PbTeS3 (No. 62)
functional: r²SCAN+rVV10
formation energy: -0.26 eV/atom

Ga4SnSb2Se (I-42m), Si on Sb's site
functional: a hydrogen-like model (on r²SCAN+rVV10's band mass)
remark: a hydrogen-like estimate
defect's acceptor level, above the valence-band top: 0.02 eV
defect's deepest level, from the nearer band edge: 0.02 eV

MgTeO3 (P-31c)
functional: r²SCAN+rVV10
density: 4.54 g/cm³
energy above competing phases: 25 meV/atom
cohesive energy: 4.51 eV/atom

InAs0.622P0.378 (No. 216), configurationally random alloy
functional: r²SCAN+rVV10
mixing energy: 3.6 meV/atom
interaction parameter: 0.031 eV per shared site
density: 5.31 g/cm³
volume above Vegard's law: -0.1 %

SnPS3 (No. 148), 2D sheet, 1L nanosheet
functional: rev-vdW-DF2
cleavage energy: 0.25 J/m2

CaAg2SiS4 (No. 23)
functional: r²SCAN
electron effective mass: 0.31 m_e

Rb2KCeF6 (P21/c)
functional: r²SCAN+U
magnetic moment: 0.10 μB/atom

elpasolite Rb2NaAlF6
functional: AFQMC on cohesion (against r²SCAN)
correction by AFQMC to the cohesive energy: 0.03 eV per atom

Ba2(CN2)BrCl (No. 8)
functional: HSE06
calculated least direct gap: 5.33 eV
calculated band gap with spin-orbit coupling: 5.14 eV

intermetallic MnPt5 (No. 123)
functional: r²SCAN
bulk modulus: 236 GPa

kesterite Ag2ZnSnS4
functional: r²SCAN + SOC
remark: The undoped crystal's own electrons and holes change the coefficient by 10 μV/K or more up to 10¹⁸ per cm³ at 900 K, and the second set's often at heavier doping and lower temperature too. Those values hang on the gap, and on giving electrons and holes the same relaxation time. r2SCAN usually makes a gap too narrow. HSE06 gives these bands a gap of 1.63 eV
undoped Seebeck coefficient (a, 600 K): -572 μV/K
undoped Seebeck coefficient (a, 900 K): -387 μV/K
undoped Seebeck coefficient (c, 600 K): -561 μV/K
undoped Seebeck coefficient (c, 900 K): -402 μV/K

intermetallic V2Pd6Pt (No. 12)
functional: r²SCAN
bulk modulus: 187 GPa

Zn3S2Se (R3m), +3% biaxial strain in the (0001) plane
functional: GGA-PBEsol
volume: 21.0 Å³/atom

Ba2LuCmO6 (No. 225)
functional: r²SCAN
absorption of a small sphere in water (400 to 700 nm): 8.3 μm²/μm³
absorption of a small sphere in water (700 to 1350 nm): 24 μm²/μm³

intermetallic Hf3Pt12Ga (No. 123)
functional: r²SCAN
bulk modulus: 245 GPa

Y2Cu(SO4)2(TeO3)2 (P-1), at 300 K
functional: r²SCAN
lattice thermal conductivity within one 100 nm grain (a): 2.3 W/(m K)
lattice thermal conductivity within one 100 nm grain (b): 1.5 W/(m K)
lattice thermal conductivity within one 100 nm grain (c): 1.7 W/(m K)

intermetallic YGa3 (No. 221)
functional: rev-vdW-DF2
remark: without LO-TO splitting
highest zone-center phonon: 194 cm-1

rutile (TiO2), Ir dopant on a Ti site (IrTi)
functional: HSE06
zero phonon line (hole capture at charge -1): 1.83 eV
relaxation energy (hole capture at charge -1): 0.62 eV
mean phonon energy (hole capture at charge -1): 86 meV
lower bound on the Huang Rhys factor (hole capture at charge -1): 7.2
classical barrier to nonradiative capture (hole capture at charge -1): 0.59 eV
emission peak if radiative (hole capture at charge -1): 1.21 eV

lithium osmium fluoride (LiOsF6) (No. 148)
functional: r²SCAN
mean phonon frequency (Li): 319 cm-1
mean phonon frequency (Os): 195 cm-1
mean phonon frequency (F): 331 cm-1

MnFe5Tl4 (P4/mmm)
functional: GGA-PBEsol
formation energy: 0.57 eV/atom

intermetallic CaPd4AlSn2 (No. 166)
functional: r²SCAN
nearest neighbours (Pd–Al): 2.45 Å
nearest neighbours (Pd–Sn): 2.64 Å
nearest neighbours (Ca–Pd): 3.16 Å

Sc4RhPt2Zn (R-3m)
functional: r²SCAN
volume: 17.6 Å³/atom

yttrium platinum bromide (YPtBr) (No. 164)
functional: r²SCAN
shear modulus: 9 GPa
Young's modulus: 24 GPa

Pt0.508Co0.492 (No. 225), configurationally random alloy
functional: r²SCAN
mean sizes of spin moments in atomic spheres (Pt): 0.34 μB
mean sizes of spin moments in atomic spheres (Co): 2.14 μB